AlCa3Na3Sb4 (space group P63mc)
functional: r2SCAN+rVV10
vibrational entropy (50 K): 62 J/(mol K)
vibrational entropy (100 K): 169 J/(mol K)
vibrational entropy (200 K): 326 J/(mol K)
vibrational entropy (298 K): 428 J/(mol K)
vibrational entropy (600 K): 615 J/(mol K)
vibrational entropy (1000 K): 755 J/(mol K)

Ba4P4Ti (space group P-43n)
functional: r2SCAN+rVV10
vibrational entropy (50 K): 54.0 J/(mol K)
vibrational entropy (100 K): 137.7 J/(mol K)
vibrational entropy (200 K): 261.0 J/(mol K)
vibrational entropy (298 K): 342.0 J/(mol K)
vibrational entropy (600 K): 494.1 J/(mol K)
vibrational entropy (1000 K): 607.5 J/(mol K)